Heusler TiCo2Sn (Fm-3m)
functional: DFT-PBE
magnetic moment per formula unit: 1.99 μB

LuNi5 (#191)
functional: LDA (VWN)
total spin moment per formula unit: 1.29 μB

pyrite-type ZnSe2
functional: r2SCAN+rVV10
magnetic moment: 0.00 μB per formula unit

TiFe6Si6 (Cmmm)
functional: DFT-PBE
remark: doubtful
magnetic moment: 0.00 μB per formula unit